Crystal, Symmetry, Functional, Result
SrFe2PAs, "I4mm, no. 107", TM, volume of the conventional unit cell 167.0 Å³; number of formula units Z 2; volume per atom 16.70 Å³
W5Mo4, "C2/m, no. 12", EAM (force field), cell volume V (18 atoms) 285.7 Å³; volume per atom 15.87 Å³
Li6Sb4S9, "C2/m, no. 12", r2SCAN, unit cell volume 839.8 Å³; number of formula units Z 2; volume per atom 22.10 Å³
NiAgIn2, Imm2, r2SCAN, unit-cell volume (8 atoms) 150.6 Å³
C6H3N2Br5, "P1, no. 1", r2SCAN+D4, cell volume V (16 atoms) 297.6 Å³
PtNiAl2, I-4m2, optB86b-vdW, cell volume V 107.0 Å³; number of atoms in the cell 8; volume per atom 13.37 Å³
In3Al3N5P, P3m1, r2SCAN+rVV10, unit cell volume 172.1 Å³; number of atoms in the cell 12
Na2CdF2Cl2, P4/mmm, r2SCAN+D3(BJ), unit cell volume 164.1 Å³; number of formula units Z 1; volume per atom 23.45 Å³